DFT results

orthorhombic ordered Fe2Sb0.5As0.5 [Imma] by r2SCAN -> electronic DOS in a window of about ±0.4 eV centered on the Fermi energy 0.497 states/eV per atom, spin polarization ratio near the Fermi energy -28.21 %, maximum spin magnetic moment on a single atom 2.990 Bohr magnetons
tetragonal Mo2IrCo [I4/mmm] by LDA -> electronic DOS in a window of about ±0.4 eV centered on the Fermi energy 0.704 states/eV per atom